{"compound": "TiSiC2", "space_group": "No. 115", "method": "DFT (LDA)", "lowest optical phonon at the zone centre (negative if imaginary) [cm⁻¹]": 265.9}